{"formula": "InAlGa₄Y₂N₈", "sg": "Amm2", "xc": "r2SCAN", "conventional cell volume [Å³]": 425.5, "number of formula units Z": 2}
{"formula": "Ge₂SiO₆", "sg": "Ibam", "xc": "r2SCAN+rVV10", "conventional cell volume (Z = 4) [Å³]": 523.8, "volume per atom [Å³]": 14.55}
{"formula": "BaVSi2O7", "sg": "Cmcm", "xc": "r2SCAN+U", "conventional cell volume [Å³]": 581.7, "number of formula units Z": 4}
{"formula": "MoNb₇W₄", "sg": "I4/mmm", "xc": "PBEsol", "conventional cell volume [Å³]": 398.2, "number of atoms in the cell": 24}
{"formula": "SnFe₄Ti₂C", "sg": "P4/mmm", "xc": "PBEsol", "conventional cell volume [Å³]": 91.58, "number of atoms in the cell": 8}
{"formula": "CuAl₅Se₆S₂", "sg": "R3m", "xc": "PBEsol", "conventional cell volume (hexagonal axes, Z = 3) [Å³]": 832.5}
{"formula": "Al₅Ti₄Sc", "sg": "P4/mmm", "xc": "PBEsol", "conventional cell volume (10 atoms) [Å³]": 163.3}
{"formula": "MgSiSe₃", "sg": "R3̄", "xc": "PBEsol", "conventional cell volume (hexagonal axes) [Å³]": 630.1, "number of formula units Z": 6}
{"formula": "Mg3Zn3S5Se", "sg": "P3m1", "xc": "PBEsol", "conventional cell volume [Å³]": 204.4, "number of atoms in the cell": 12, "volume per atom [Å³]": 17.03}
{"formula": "LaCrGe3", "sg": "P63/mmc", "xc": "PBE", "conventional cell volume [Å³]": 192.2, "number of formula units Z": 2, "volume per atom [Å³]": 19.22}
{"formula": "CsAgHgSe2", "sg": "I-4m2", "xc": "AM05", "conventional cell volume [Å³]": 283.3, "number of atoms in the cell": 10}
{"formula": "SnIrZr", "sg": "P6̄2c", "xc": "PBEsol", "conventional cell volume [Å³]": 338.2, "number of atoms in the cell": 18}